Simulation summary

Task: estimate the GGA-PBEsol result for monoclinic NbMo3Pd8 (space group C2/m).
Answer: Debye characteristic temperature from elastic data 414.7 K

Q: What does PBE0 give for tetragonal Fr2PIBr4 (space group I4mm)?
A: The Debye characteristic temperature from elastic data is 95.50 K.

Task: estimate the HSE result for orthorhombic CdTiO3 (space group Pnma).
Answer: Debye characteristic temperature from elastic data 598.4 K

Task: estimate the GGA-PBEsol result for rhombohedral Sc6YBiO12 (space group R-3).
Answer: Debye characteristic temperature from elastic data 512.2 K

Task: estimate the SevenNet-l3i5 (machine-learned potential) result for orthorhombic NbCrB3 (space group Amm2) (1/1 SL).
Answer: Debye characteristic temperature from elastic data 699.6 K

Q: What does r²SCAN give for orthorhombic MgAgZn2Se4 (space group Ama2)?
A: The Debye characteristic temperature from elastic data is 199.4 K.

Task: estimate the SevenNet-0 (machine-learned potential) result for monoclinic MnNiN (space group P2/m) (1/1 SL).
Answer: Debye characteristic temperature from elastic data 375.0 K

Task: estimate the PET-OMAD-S+D3(BJ) (machine-learned potential) result for In4GaP5 (space group Imm2).
Answer: Debye characteristic temperature from elastic data 299.8 K

Task: estimate the GGA-PBEsol result for tetragonal CaLaMg (space group I4mm).
Answer: Debye characteristic temperature from elastic data 206.9 K

Task: estimate the r²SCAN result for tetragonal CaSiN2 (space group I-42d).
Answer: Debye characteristic temperature from elastic data 731.9 K

Q: What does MACE-MPA-0 (machine-learned potential) give for orthorhombic BaAg2 (space group Cmmm)?
A: The Debye characteristic temperature from elastic data is 162.2 K.

Task: estimate the MACE-MPA-0 (machine-learned potential) result for In2ICl (space group C2/m) (remark: doubtful: it relaxed to a cell whose proportions differ from the given one's by over 8%).
Answer: Debye characteristic temperature from elastic data 90.35 K